DFT results

Pt(111) [Fm-3m] on TaSb2(001) [C2/m], lattice match 4 by r²SCAN+rVV10 → W_sep 4.39 J/m^2, d_min (film–substrate) 2.51 Å, work function of the film minus that of the substrate 2.05 eV
P21/m ZrTe3(001) on Cmcm SnSe(010) by r²SCAN+rVV10 (remark: this method failed a lab check: work of separation) → W_sep 0.386 J/m^2
Pa-3 PdSb2(111) on P63/mmc Ru(0001) by r²SCAN+rVV10 → W_sep 2.89 J/m^2, d_min (film–substrate) 2.68 Å, work function of the film minus that of the substrate -0.566 eV
Ag(111) on TiO2(101) (anatase structure) by r²SCAN+rVV10 (remark: this method failed a lab check: a work of adhesion's change between two substrates) → W_sep 0.66 J/m^2, Wad (capped at 2γ_metal) 0.66 J/m^2, Young–Dupré contact angle 118 °
Pnma Co2Si(001) on Pbcn Rh2S3(010) by r²SCAN+rVV10 (remark: this method failed a lab check: work of separation) → W_sep 3.09 J/m^2
Zr5Si3(0001) [P63/mcm] on CdS(10-10) [P63mc] by r²SCAN+rVV10 (remark: this method failed a lab check: work of separation) → W_sep 2.54 J/m^2
Fm-3m RbCl(110) on C2/m Na5NpO6(010) by r²SCAN+rVV10 → W_sep 0.408 J/m^2, d_min (film–substrate) 2.78 Å, potential step due to the interface dipole 0.312 eV
Pm-3n V3Sn(100) on P6/mmm YGa2(0001), fit 2 by r²SCAN+rVV10 → W_sep 2.89 J/m^2, d_min (film–substrate) 2.52 Å, work function of the film minus that of the substrate -0.602 eV
Pt(110) [Fm-3m] on BeS(110) [F-43m] by r²SCAN+rVV10 (remark: this method failed a lab check: work of separation) → W_sep 1.72 J/m^2
Sb2Te3(0001) [R-3m] on LaP(100) [Fm-3m] by r²SCAN+rVV10 → W_sep 0.493 J/m^2, d_min (film–substrate) 3.32 Å, potential step due to the interface dipole 0.465 eV
Dy(10-11) [P63/mmc] on CaTe(100) [Fm-3m] by r²SCAN+rVV10 (remark: this method failed a lab check: work of separation) → W_sep 1.11 J/m^2
Ge(110) [Fd-3m] on SiB3(110) [Imma] by r²SCAN+rVV10 → W_sep 2.42 J/m^2, d_min (film–substrate) 2.03 Å, potential step due to the interface dipole 0.451 eV